{"formula": "SnGe3", "sg": "R3m", "xc": "r²SCAN", "conventional cell volume (hexagonal axes) [Å³]": 310.3, "number of formula units Z": 3}